Calculated properties

crystal	symmetry	theory	result
orthorhombic W5Ni	Cmmm	hybrid DFT (HSE06)	unit-cell volume (12 atoms) 180.5 Å³
Cd2HgS2Se	P3m1	Stillinger-Weber (force field)	unit-cell volume 155.2 Å³; number of formula units Z 1
2H-LiNbS2	-	DFT-PBE	unit-cell volume 128.2 Å³; number of atoms in the cell 8
Hg3TeS2	C2	r2SCAN+rVV10	unit-cell volume 317.3 Å³; number of atoms in the cell 12
rhombohedral CaRhSb2	R3m	DFT-PBEsol	unit-cell volume (hexagonal axes) 287.6 Å³; number of formula units Z 3
orthorhombic MgNi6Ga6	Immm	DFT (r2SCAN)	unit-cell volume 339.0 Å³; number of atoms in the cell 26
monoclinic CsRbTlCl3	P21/m	r2SCAN+rVV10	unit-cell volume (Z = 2) 431.6 Å³; volume per atom 35.97 Å³
rhombohedral Al2TeO6	R3	DFT (r2SCAN)	unit-cell volume (hexagonal axes) 276.8 Å³; number of atoms in the cell 27
tetragonal Pt4Pb	I4/m	HSE12s	unit-cell volume (10 atoms) 165.3 Å³
Fe4As3P2S3	P1	DFT (r2SCAN)	unit-cell volume (12 atoms) 168.7 Å³
triclinic AuAsS2	P-1	DFT-PBEsol	unit-cell volume 186.1 Å³; number of atoms in the cell 8
monoclinic BiSbSTe2	Cm	DFT (r2SCAN)	unit-cell volume 659.0 Å³; number of formula units Z 4
Ba2InO3Cl	P4/nmm	MACE-MPA-0 (machine-learned potential)	unit-cell volume (14 atoms) 285.2 Å³
tetragonal AlAg	P4/mmm	EAM (force field)	unit-cell volume 33.48 Å³; number of formula units Z 1; volume per atom 16.74 Å³
CaScMg4Cu4	P-1	DFT-PBEsol	unit-cell volume (10 atoms) 194.9 Å³
monoclinic BaSr2Mg2O5	C2/m	rigid-ion Morse (force field)	unit-cell volume 292.4 Å³; number of formula units Z 2; volume per atom 14.62 Å³
Gd2CuAgGe2	Pmn21	DFT (r2SCAN)	unit-cell volume (Z = 2) 245.8 Å³
Zn3S2Te	P63mc	DFT-PBEsol	unit-cell volume (12 atoms) 263.4 Å³
Ge4O3S5	P2	DFT (r2SCAN)	unit-cell volume 252.8 Å³; number of formula units Z 1
monoclinic Pd2Sb2TeSe	P21	DFT (r2SCAN)	unit-cell volume 275.5 Å³; number of formula units Z 2
rhombohedral Cs3Er2Br9	R-3c	r2SCAN+rVV10	unit-cell volume (hexagonal axes, 84 atoms) 2985 Å³
MgMoN2	P63/mmc	PET-OMAD-S (machine-learned potential)	unit-cell volume 76.55 Å³; number of formula units Z 2
cubic Mo3Ni	Pm-3m	DFT (r2SCAN)	unit-cell volume (Z = 1) 57.28 Å³
Ba2UO5	C2/c	DFT (r2SCAN)	unit-cell volume (32 atoms) 585.0 Å³